formula, space group, case, theory, remark, result, experiment
La4RuPd3, Pmm2, -, r2SCAN, -, "plasma frequency 3.63 eV; root mean square (RMS) electron velocity on the Fermi surface 4.47 ×10⁵ m/s; ρ0λ product 17.4 ×10⁻¹⁶ Ω m²; ħω_p,min 3.16 eV; maximum Drude plasma frequency 4.01 eV; resistivity × MFP along the best axis 15.0 ×10⁻¹⁶ Ω m²", -
Zn4Se3S, R3m, (11-20) surface, r2SCAN+rVV10, -, surface formation energy 0.56 J m-2, -
FeAu7, Fm-3m, -, BEEF-vdW, -, magnetic moment per atom 0.39 Bohr magnetons per atom, -
Ag2MnI6, Fm-3m, -, HSEsol, -, magnetic moment per atom 0.34 Bohr magnetons per atom, -
Ca2PdO4, Pbam, "Vac_Pd, host decomposition products as atomic reservoirs", r2SCAN with HSE06 band edges, further charges may be stable, charge-state +2 formation energy (EF at the VB maximum) 5.97 eV; charge-state +1 formation energy (EF at the VB maximum) 6.51 eV; charge-state 0 formation energy (EF at the VB maximum) 5.75 eV; charge-state -1 formation energy (EF at the VB maximum) 6.25 eV; charge-state -2 formation energy (EF at the VB maximum) 7.90 eV; charge-state -3 formation energy (EF at the VB maximum) 9.87 eV, -
Nb4InGeC2, P-6m2, -, r2SCAN, -, absolute value of the nuclear quadrupole coupling constant of germanium 66.1 MHz; highest-frequency Ge NQR line 11.0 MHz; EFG tensor eigenvalue Vzz for C 0.00 ×10²¹ V/m², -
Mo2PdPt3, Pmm2, -, r2SCAN, -, colour parameter L* 83; CIELAB a* 0.00; CIE b* -3; chroma (C*ab) 3, -
CaMn2NAs, Cmcm, -, PBEsol, -, unit cell dimension a 3.675 Å; lattice constant b 10.63 Å; lattice parameter c 7.029 Å; crystal density 5.777 g/cc; mean NN distance 2.060 Å, -
Ta2AuAl, I4/mmm, -, r2SCAN, -, elastic constant C13 142.2 GPa; elastic constant C33 281.6 GPa; elastic constant C44 116.2 GPa; ν (Hill average) 0.373, -
MgSc2TaS6, Imma, -, r2SCAN+rVV10, -, crystal density 3.84 g/cc; E_hull (compound itself excluded from the hull) 45 meV atom⁻¹; energy of cohesion 5.47 eV per atom, -
Ag6ZnGa, P-1, -, r2SCAN, -, Fermi-level density of states 0.37 per eV per atom, -
CaFeO4, I-4, same cell size and shape as CaRuO4, MS-PBEl, -, maximum local spin moment 1.149 μB, -
Ta2V3Ga, R-3m, -, r2SCAN, -, EFG tensor eigenvalue Vzz for Ta -5.12 ×10²¹ V/m²; electric field gradient asymmetry η at the tantalum nucleus 0.00; absolute value of the nuclear quadrupole coupling constant of tantalum 393 MHz; highest-frequency Ta NQR line 84.2 MHz; EFG tensor eigenvalue Vzz for V 3.09 ×10²¹ V/m²; electric field gradient asymmetry η at the vanadium nucleus 0.47, -
Pd2Cu3Au, Cmmm, -, r2SCAN, -, 4d orbital population per Pd atom (occupied states) 9.5; occupied Pd 4d band centre relative to EF -2.54 eV; 3d orbital population per Cu atom (occupied states) 9.8; occupied Cu 3d band centre relative to EF -2.16 eV; 5d orbital population per Au atom (occupied states) 9.7; occupied Au 5d band centre relative to EF -4.64 eV, -
SbF3, Ama2, P = 2 GPa, rVV10, doubtful: it relaxed to a cell whose proportions differ from the given one's by over 8%, softest optical mode frequency at q = 0 (negative if unstable) 59.30 1/cm, -
stannite Cu2CdSnSe4, -, -, rVV10, -, computed band-gap energy 0.00 eV, band gap 0.9 eV
Mg5Pd4Fe, P4/mmm, -, r2SCAN, -, magnetic moment per atom 0.27 Bohr magnetons per atom, -
YScMg, Cmcm, -, r2SCAN, -, formation energy per atom -0.04 eV per atom, -
NaPbIrH6, F-43m, -, vdW-DF-cx, -, softest optical mode frequency at q = 0 (negative if unstable) 68.90 1/cm, -
Mn2RhPd9, P4/mmm, -, r2SCAN, -, Fermi-level density of states 0.80 per eV per atom, -
Cr3Mn2, I4/mmm, "u: 5.5, double counting: fixed, bands: r2scan, kelvin: 600", r2SCAN+DMFT at 600 K with U = 5.5 eV and a fixed double counting, -, "DMFT magnetic-ion character of the band-edge states (lesser of the two edge values, 0 if there is no gap or a broad band defines it) 0.00 %", -
Rb2O(110) with a NaF(100) overlayer, -, -, r2SCAN+rVV10, -, interfacial work of separation 0.399 J m-2; shortest interatomic distance across the interface 2.40 Å; interfacial dipole 0.581 eV, -
TiV2MoO6, R3, under biaxial strain of -1.2% in the (11-20) plane, PET-OMat-S (machine-learned potential), -, strain energy per atom 4.382 meV atom⁻¹; average in-plane stress (tensile positive) -3.771 GPa, -
Ca3CuIn3Ge2, P-62m, -, r2SCAN, -, 3d orbital population per Cu atom (occupied states) 9.7; occupied Cu 3d band centre relative to EF -3.14 eV; 5s orbital population per In atom (occupied states) 1.3; occupied In 5s band centre relative to EF -5.70 eV; 5p orbital population per In atom (occupied states) 2.5; occupied In 5p band centre relative to EF -2.96 eV, -